First-principles data

formula, symmetry, case, method, remark, result
Mg2RhHg2, "I4/mmm, no. 139", -, DFT (r2SCAN), -, plasma frequency 6.25 eV; √⟨v_F²⟩ 9.41 ×10⁵ m/s; product of electrical resistivity ρ and carrier mean free path λ 12.6 ×10⁻¹⁶ Ω m²; lowest plasma frequency ωp 5.72 eV; largest intraband plasma frequency 7.19 eV; product of bulk resistivity and mean free path (ρ0λ) along the optimal axis 10.0 ×10⁻¹⁶ Ω m²
Ba2SrUO6, "R-3, no. 148", -, DFT (r2SCAN), -, absolute value of eQV_zz/h at the oxygen nucleus 0.593 MHz; max. NQR freq. (O) 0.163 MHz
RbSrIrCl6, P312, -, r2SCAN+rVV10, -, E_above_hull 84 meV atom⁻¹; cohesive energy (E_coh) 3.79 eV atom⁻¹; crystallographic density Dx 3.42 g/cm^3; spin-orbit-corrected formation energy per atom -1.772 eV atom⁻¹
HfCu4ZnAl2, "R-3m, no. 166", -, DFT (r2SCAN), -, electronic DOS at the Fermi energy 0.38 per eV per atom
Hf2GeAs, "P4/mmm, no. 123", -, DFT (r2SCAN), -, absorption cross section per unit volume of a small sphere in water from 400 to 700 nm 12 μm²/μm³; absorption cross section per unit volume of a small sphere in water from 700 to 1350 nm 9.3 μm²/μm³
Zr2CuAs4, "P-4m2, no. 115", -0.75% biaxial strain in the (001) plane, DFT (r2SCAN), -, lowest optical-branch frequency at the BZ center (negative for an imaginary mode) 79.57 1/cm
CaI2(0001) (P-3m1)/BN(0001) (P63/mmc) heterojunction, -, -, r2SCAN+rVV10 with HSE06 band edges, -, valence band offset Ev(CaI2) − Ev(BN) -0.11 eV; conduction band offset Ec(CaI2) − Ec(BN) -1.35 eV
C18H20N6O10, "C2, no. 5", -, r2SCAN+rVV10, -, H–O nearest-neighbor distance 0.98 Å; H–N nearest-neighbor distance 1.03 Å; C–H nearest-neighbor distance 1.08 Å; C–O nearest-neighbor distance 1.23 Å; O–N nearest-neighbor distance 1.23 Å; C–N nearest-neighbor distance 1.29 Å
K3P6N11, P4132, -, DFT (r2SCAN), -, E_above_hull 0.0 meV atom⁻¹; cohesive energy (E_coh) 4.54 eV atom⁻¹; crystallographic density Dx 2.69 g/cm^3
Ba2Ag3GaAl4, "P-4m2, no. 115", -, DFT (r2SCAN), "metallic, and in good metals electrons carry most of the heat", Pugh ratio (K/G) 2.29; speed of longitudinal sound waves 4.01 km s⁻¹; transverse elastic wave velocity vt 2.11 km s⁻¹; Debye velocity 2.36 km s⁻¹; characteristic Debye temperature Θ 245 K; glass limit of κ_lat 0.56 W/(m·K)
TlNpSnCl6, "P-31c, no. 163", -, r2SCAN+U, -, size of the spin moment per neptunium atom with spin-orbit interaction included 3.58 μ_B; net spin moment μS from a spin-orbit calculation 3.88 μB per formula unit
CdZn3Se4, "P-43m, no. 215", H at an interstitial site (H_i), r2SCAN with HSE06 band edges, -, (+/-) charge transition level above the VBM 1.62 eV; (+/-) charge transition level below the CBM 0.48 eV
InP(100) (F-43m) covered by PbZrO3(001) (Pbam), -, -, r2SCAN+rVV10, -, W_sep 1.17 J/m2; minimum atom–atom distance between film and substrate 2.12 Å; potential step due to the interface dipole -0.441 eV
TiAl3-type TaPd3, -, "(001) slab, outermost layer half a plane of Pd, subsurface TaPd", DFT (r2SCAN), -, half the trace of the surface stress tensor (tensile positive) 2.6 N/m
Sc3Zr3OsSb2, "P-62m, no. 189", -, DFT (PBEsol), -, formation enthalpy -0.63 eV atom⁻¹
Sc3As2S, "Immm, no. 71", -, HISS, -, lowest optical-branch frequency at the BZ center (negative for an imaginary mode) 123.8 1/cm
SrAcON, P4/mmm, -, r2SCAN shifted to the HSE06 gap, -, theoretical optical absorption onset relative to Eg 0.24 eV; absorption threshold for vertical transitions at α = 10 μm⁻¹ 2.85 eV; direct contribution to the absorption coefficient at 589 nm 6.9 per μm; ideal solar cell efficiency for a 0.5 μm thick absorber with direct absorption only 22.7 %
HgTa2O6, "P42/mnm, no. 136", +3% biaxial strain in the (001) plane, SevenNet-l3i5 (machine-learned potential), -, average volume per atom 13.6 A^3/atom
La3Pd3Zn, Cmcm, -, DFT (r2SCAN), -, (ρλ)_max (worst transport axis) 31.0 ×10⁻¹⁶ Ω m²
Zr2SiAs3, P-4m2, -, DFT (r2SCAN), -, interband part of Im ε(ω) at a photon energy of 3 eV 20; interband part of Im ε(ω) at a photon energy of 5 eV 15
potassium trichlorostannate, "R3c, no. 161", -, r2SCAN+rVV10, -, mean atoms-in-molecules (AIM) charge on K 0.88 e; mean atoms-in-molecules (AIM) charge on Sn 1.30 e; mean atoms-in-molecules (AIM) charge on Cl -0.72 e
Ca7Mg2N6, "C2/m, no. 12", -, DFT (r2SCAN), -, number of 2p electrons per nitrogen atom in filled states 4.9; mean energy of the filled nitrogen 2p states measured from the valence band edge -0.87 eV
Li3VS4, "P-43m, no. 215", -, "r2SCAN, harmonic", -, "lowest Γ-point optical phonon frequency (r2SCAN, negative if imaginary) 86 1/cm; r2SCAN maximum zone-center phonon frequency without the nonanalytic correction 528 1/cm; r2SCAN minimum phonon frequency ω_min over cell-doubling modes (< 0 if imaginary) 28 1/cm; r2SCAN imaginary soft-mode frequency (most negative value, 0 if none) 0 1/cm; r²SCAN maximum phonon frequency ω_max 534 1/cm; mean vibrational frequency from the r²SCAN functional 269 1/cm"
Ag3AuS2, "R-3m, no. 166", -, DFT (PBEsol), -, theoretical lowest direct bandgap 1.676 eV
C20H17F5N2O2, "P1, no. 1", -, hybrid DFT (HSE06), -, theoretical VBM–CBM gap 5.32 eV
Sc2IrNi3, R-3m, -, hybrid DFT (HSE06), doubtful: it includes the strain energy of another functional's geometry, formation enthalpy -0.59 eV atom⁻¹
Cs2RbSn2Br7, "I4/mmm, no. 139", -, r2SCAN+rVV10, -, absolute value of eQV_zz/h at the rubidium nucleus 1.76 MHz; max. NQR freq. (Rb) 0.879 MHz; electric field gradient Vzz at Sn -0.41 ×10²¹ V/m²; (Vxx − Vyy)/Vzz at the Sn site 0.00
ScAg3Au, "Cm, no. 8", -, DFT (r2SCAN), "metallic, and in good metals electrons carry most of the heat", Pugh ratio (K/G) 2.68; speed of longitudinal sound waves 3.98 km s⁻¹; transverse elastic wave velocity vt 1.99 km s⁻¹; Debye velocity 2.23 km s⁻¹; characteristic Debye temperature Θ 255 K; glass limit of κ_lat 0.65 W/(m·K)
La2PdPt3Si4, "P-4m2, no. 115", -, DFT (r2SCAN), -, number of 5d electrons per lanthanum atom in filled states 2.3; occupied La 5d band centre relative to EF -2.91 eV; number of 4f electrons per lanthanum atom in filled states 0.2; occupied La 4f band centre relative to EF -2.34 eV; number of 4d electrons per palladium atom in filled states 9.2; occupied Pd 4d band centre relative to EF -3.76 eV
SrNi3Pd4O12, "Im-3, no. 204", -, r2SCAN+U, -, unscreened Drude plasma energy 1.49 eV; percentage of solar radiation absorbed by an opaque slab 62 %; daylight transmittance of a 10 nm film 39 %; mean interband ε″ (800–2500 nm) 7.9
RbScSe2, P-3m1, -, RPA@r2SCAN, -, formation enthalpy -1.82 eV atom⁻¹
calcium titanate, "R-3c, no. 167", -, DFT (r2SCAN), -, absolute value of eQV_zz/h at the titanium nucleus 5.40 MHz; max. NQR freq. (Ti) 1.16 MHz; electric field gradient Vzz at O -1.48 ×10²¹ V/m²; (Vxx − Vyy)/Vzz at the O site 0.92; absolute value of eQV_zz/h at the oxygen nucleus 0.915 MHz; max. NQR freq. (O) 0.245 MHz